{"compound": "C13H16ClN5O3PtS", "space_group": "P-1", "method": "r2SCAN+rVV10", "binding energy per atom relative to free atoms (SOC included) [eV per atom]": 4.65}